Simulation summary

| formula | space group | theory | unit cell volume (Z = 2) [Å³] |
|---|---|---|---|
| BaS3 | P-421m | r2SCAN meta-GGA | 201.7 |